First-principles data

formula	symmetry	functional	remark	result
SbTeSe	C2/m	r2SCAN+rVV10	-	elastic constant (C44) 26.5 GPa; elastic constant (C55) 19.8 GPa; elastic constant (C66) 9.8 GPa; elastic constant (C15) -9.2 GPa; elastic constant (C25) 5.4 GPa; elastic constant (C35) 3.5 GPa
ZrS2	P63/mmc	r2SCAN+rVV10	elastically unstable	elastic constant (C11) 130 GPa; elastic constant (C12) 25.4 GPa; elastic constant (C13) 4.8 GPa; elastic constant (C33) 26.8 GPa; elastic constant (C44) -4.1 GPa
Ca2AlRuO6	C2/m	r2SCAN	-	elastic constant (C46) -3.0 GPa
Hf2NbGe	P4/mmm	r2SCAN	-	elastic constant (C11) 181 GPa; elastic constant (C12) 133 GPa; elastic constant (C13) 91.4 GPa; elastic constant (C33) 222 GPa; elastic constant (C44) 72.2 GPa; elastic constant (C66) 46.5 GPa
K2ZnP4O12	Cc	r2SCAN	-	elastic constant (C11) 113 GPa; elastic constant (C12) 26.6 GPa; elastic constant (C13) 32.1 GPa; elastic constant (C22) 65.0 GPa; elastic constant (C23) 18.1 GPa; elastic constant (C33) 62.0 GPa
TiAuAl	F-43m	r2SCAN	-	elastic constant (C11) 189 GPa; elastic constant (C12) 102 GPa; elastic constant (C44) 77.4 GPa
Na3Mg2US6	C2/m	r2SCAN	-	elastic constant (C44) 29.1 GPa; elastic constant (C55) 29.1 GPa; elastic constant (C66) 32.0 GPa; elastic constant (C15) -4.2 GPa; elastic constant (C25) 4.2 GPa; elastic constant (C35) 0.2 GPa
ordered BeSnAs0.5P1.5	C2	r2SCAN	-	elastic constant (C46) -1.2 GPa
Li3AlGeO5	Pna2_1	r2SCAN	-	elastic constant (C11) 162 GPa; elastic constant (C12) 58.1 GPa; elastic constant (C13) 49.7 GPa; elastic constant (C22) 137 GPa; elastic constant (C23) 49.4 GPa; elastic constant (C33) 157 GPa
La4NiCu3	Pm	r2SCAN	-	elastic constant (C44) 9.2 GPa; elastic constant (C55) 7.1 GPa; elastic constant (C66) 13.9 GPa; elastic constant (C15) 1.5 GPa; elastic constant (C25) -2.1 GPa; elastic constant (C35) 1.4 GPa
HfNb2AlC2	P6_3/mmc	r2SCAN	-	elastic constant (C11) 390 GPa; elastic constant (C12) 100 GPa; elastic constant (C13) 122 GPa; elastic constant (C33) 334 GPa; elastic constant (C44) 156 GPa
Sr5Sn2	C2/c	r2SCAN	-	elastic constant (C44) 17.1 GPa; elastic constant (C55) 16.9 GPa; elastic constant (C66) 15.1 GPa; elastic constant (C15) 2.9 GPa; elastic constant (C25) -1.2 GPa; elastic constant (C35) 7.3 GPa
Zr5VSb2	I4/mcm	r2SCAN	-	elastic constant (C11) 214 GPa; elastic constant (C12) 73.9 GPa; elastic constant (C13) 52.1 GPa; elastic constant (C33) 173 GPa; elastic constant (C44) 31.4 GPa; elastic constant (C66) 81.0 GPa
LaPtAl2	Cmcm	r2SCAN	-	elastic constant (C44) 43.3 GPa; elastic constant (C55) 76.6 GPa; elastic constant (C66) 31.3 GPa
La3Cu4Zn4	Immm	r2SCAN	-	elastic constant (C44) 21.3 GPa; elastic constant (C55) 6.8 GPa; elastic constant (C66) 4.3 GPa
PdAg2Al6	Immm	r2SCAN	-	elastic constant (C44) 45.2 GPa; elastic constant (C55) 24.2 GPa; elastic constant (C66) 46.9 GPa
Sr3Ga2S6	C2/c	r2SCAN	-	elastic constant (C11) 93.2 GPa; elastic constant (C12) 15.2 GPa; elastic constant (C13) 25.3 GPa; elastic constant (C22) 70.0 GPa; elastic constant (C23) 27.9 GPa; elastic constant (C33) 59.5 GPa
Pt4InSn12	Im-3	r2SCAN	-	elastic constant (C11) 126 GPa; elastic constant (C12) 58.6 GPa; elastic constant (C44) 9.7 GPa
Bi2InS4Cl	C2/m	r2SCAN+rVV10	-	elastic constant (C44) 26.8 GPa; elastic constant (C55) 24.7 GPa; elastic constant (C66) 40.0 GPa; elastic constant (C15) 11.1 GPa; elastic constant (C25) 9.3 GPa; elastic constant (C35) 24.6 GPa
La2Y3Ru2	C2/m	r2SCAN	-	elastic constant (C11) 66.6 GPa; elastic constant (C12) 33.4 GPa; elastic constant (C13) 22.2 GPa; elastic constant (C22) 103 GPa; elastic constant (C23) 34.9 GPa; elastic constant (C33) 82.3 GPa
C7H6CuIN4	C2	r2SCAN+rVV10	-	elastic constant (C11) 22.1 GPa; elastic constant (C12) 14.7 GPa; elastic constant (C13) 15.0 GPa; elastic constant (C22) 20.8 GPa; elastic constant (C23) 14.4 GPa; elastic constant (C33) 31.5 GPa
MnRe2O8	C2/m	r2SCAN+U+rVV10	-	elastic constant (C11) 59.5 GPa; elastic constant (C12) 21.6 GPa; elastic constant (C13) 7.4 GPa; elastic constant (C22) 97.2 GPa; elastic constant (C23) 15.9 GPa; elastic constant (C33) 17.5 GPa
YCrTiO6	Cc	r2SCAN+U	-	elastic constant (C11) 284 GPa; elastic constant (C12) 121 GPa; elastic constant (C13) 97.3 GPa; elastic constant (C22) 292 GPa; elastic constant (C23) 104 GPa; elastic constant (C33) 193 GPa
Y3Ni2Ge3	Cmcm	r2SCAN	-	elastic constant (C44) 60.7 GPa; elastic constant (C55) 72.3 GPa; elastic constant (C66) 69.4 GPa